DFT-r2SCAN predicts that Y₂Cu₂Zn₁₅ [R3̄m] has a spectral width of the indefinite-permittivity range of 0.00 eV and an average interband ε₂ between 800 and 2500 nm of 48.

DFT-HSE06 gives LaNiIrO₆ [P312] a computed direct gap E_g^dir of 1.69 eV.

r2SCAN+SOC gives TaNb₂HfN₄ [Pmm2] a V/N of 11.1 Å3/atom.

DFT-r2SCAN gives In₄Nb₇Mo₅O₂₄ [P2₁/m] a density ρ of 5.44 g/cm³, an E_hull (compound itself excluded from the hull) of 127 meV/atom, a cohesion energy of 5.95 eV/atom and a DOS at the Fermi level of 0.11 per eV per atom.

DFT-r2SCAN predicts that Sr₅Ni₂Zn₅ [C2/m] has an enthalpy of formation of -0.13 eV/atom.

PBEsol+DMFT gives Ti₃VC₂P₂ [P6̄m2] (P6̄m2-ordered, unlike-pair fraction 20%) a computed band gap of 0.00 eV.

DFT-r2SCAN predicts that YCu₉In₂ [R3̄m] has an electric field gradient (EFG) V_zz at yttrium nuclei of 3.89 ×10²¹ V/m², an Y-site field-gradient asymmetry parameter of 0.00, an electric field gradient (EFG) V_zz at indium nuclei of -1.40 ×10²¹ V/m², an In-site field-gradient asymmetry parameter of 0.00, an In quadrupolar coupling magnitude of 26.2 MHz and a frequency of the uppermost In NQR line of 4.36 MHz.

r2SCAN+rVV10 predicts that SrPtSb [P6̄m2] has a root-mean-square displacement of Sr along one axis at 298 K of 0.109 Å, a root-mean-square displacement of Pt along one axis at 298 K of 0.100 Å and a root-mean-square displacement of Sb along one axis at 298 K of 0.102 Å.

r2SCAN with hybrid band edges predicts that the a-Ti₀.₇Ga₀.₃O₁.₈₅/4H-SiC interface (remark: a learned potential made the glass) has a ΔE_v (barrier for holes) of 2.087 eV.

vdW-DF2 predicts that Mn6Se4TeS [Cm] (remark: doubtful: it includes the strain energy of another functional's geometry) has an enthalpy of formation of -0.39 eV/atom.

DFT (LDA) gives pyrite-type GeN₂ (15 GPa) a computed lowest direct band-gap energy E_dir of 3.551 eV.

DFT-r2SCAN predicts that KNaMg2Si4O10F2 [C2/m] has a bulk elastic modulus of 74 GPa.

r2SCAN+U predicts that Pb₂V₅O₁₂ [P2/c] has a critical temperature for antiferromagnetic order of 18 K, a T_MF of 48 K, a Weiss temperature θ_W of 6.4 K, a width of the magnon spectrum of 43 meV, a fastest spin-wave speed of 6.1 km/s and a magnon velocity (minimum) of 0.88 km/s.

DFT-r2SCAN gives Zr4Cu3 [I4/mmm] an enthalpy of formation of -0.12 eV/atom.

r2SCAN+rVV10 with HSE06 band edges predicts that I-42d CuInS2(110) on F-43m BeTe(110) has a valence band step from BeTe to CuInS₂ of -0.42 eV.

DFT-r2SCAN gives VCoIr [P6₃/mmc] an enthalpy of formation of -0.36 eV/atom.